DFT results

cubic N7OTi8 [Fm-3m, No. 225], at 600 K by DFT (r2SCAN) -> 100 × F_cubic/F_harmonic at classical thermal displacements 20, % of heat-carrying phonon scattering from 4ph processes 11
monoclinic Ni4O5Zn [C2/m, No. 12], at 600 K by r²SCAN+U -> 100 × F_cubic/F_harmonic at classical thermal displacements 24, % of heat-carrying phonon scattering from 4ph processes 15, percentage contribution of tunneling to thermal conductivity 9
Au2O(SeO3)2 [Pba2], at 300 K by r²SCAN+rVV10 -> 100 × F_cubic/F_harmonic at classical thermal displacements 14, % of heat-carrying phonon scattering from 4ph processes 12, percentage contribution of tunneling to thermal conductivity 7
monoclinic F7SmSn [P21/c, No. 14], at 600 K by DFT (r2SCAN) -> 100 × F_cubic/F_harmonic at classical thermal displacements 26, % of heat-carrying phonon scattering from 4ph processes 21, percentage contribution of tunneling to thermal conductivity 45
triclinic GaS3Sr [P-1, No. 2], at 300 K by DFT (r2SCAN) -> 100 × F_cubic/F_harmonic at classical thermal displacements 19, % of heat-carrying phonon scattering from 4ph processes 8, percentage contribution of tunneling to thermal conductivity 9
cubic Ba2IrO6Ta [Fm-3m, No. 225], at 600 K by DFT (r2SCAN) -> 100 × F_cubic/F_harmonic at classical thermal displacements 21, % of heat-carrying phonon scattering from 4ph processes 9, percentage contribution of tunneling to thermal conductivity 10
orthorhombic AsPSr2Zn [Cmc21, No. 36], at 600 K by r²SCAN+rVV10 -> 100 × F_cubic/F_harmonic at classical thermal displacements 26, % of heat-carrying phonon scattering from 4ph processes 16, percentage contribution of tunneling to thermal conductivity 23
rhombohedral Br4ORb6 [R-3c, No. 167], at 300 K by r²SCAN+rVV10 -> 100 × F_cubic/F_harmonic at classical thermal displacements 30, % of heat-carrying phonon scattering from 4ph processes 14, percentage contribution of tunneling to thermal conductivity 37
HP-clinoenstatite MgO3Si, at 600 K by DFT (r2SCAN) -> 100 × F_cubic/F_harmonic at classical thermal displacements 18, % of heat-carrying phonon scattering from 4ph processes 12, percentage contribution of tunneling to thermal conductivity 16
rhombohedral Ba4O6Pd [R-3c, No. 167], at 300 K by DFT (r2SCAN) -> 100 × F_cubic/F_harmonic at classical thermal displacements 17, % of heat-carrying phonon scattering from 4ph processes 5, percentage contribution of tunneling to thermal conductivity 11
tavorite FFeLiO4S, at 300 K by r²SCAN+U -> 100 × F_cubic/F_harmonic at classical thermal displacements 15
tetragonal O6PtTeZn [P42nm, No. 102], at 300 K by DFT (r2SCAN) -> 100 × F_cubic/F_harmonic at classical thermal displacements 13, % of heat-carrying phonon scattering from 4ph processes 7, percentage contribution of tunneling to thermal conductivity 2
marcasite-type OsP2 [Pnnm], at 600 K by DFT (r2SCAN) -> 100 × F_cubic/F_harmonic at classical thermal displacements 15, % of heat-carrying phonon scattering from 4ph processes 3, percentage contribution of tunneling to thermal conductivity 1
tetragonal ordered AlSb0.5As0.5 [I-42d, No. 122], at 300 K by r²SCAN+rVV10 -> 100 × F_cubic/F_harmonic at classical thermal displacements 17, % of heat-carrying phonon scattering from 4ph processes 15, percentage contribution of tunneling to thermal conductivity 1
tetragonal Cu2MgS4Si [I-42m, No. 121], at 300 K by DFT (r2SCAN) -> 100 × F_cubic/F_harmonic at classical thermal displacements 20, % of heat-carrying phonon scattering from 4ph processes 14, percentage contribution of tunneling to thermal conductivity 3
tetragonal BiNSr4Te [I4mm, No. 107], at 600 K by r²SCAN+rVV10 -> 100 × F_cubic/F_harmonic at classical thermal displacements 24, % of heat-carrying phonon scattering from 4ph processes 21, percentage contribution of tunneling to thermal conductivity 15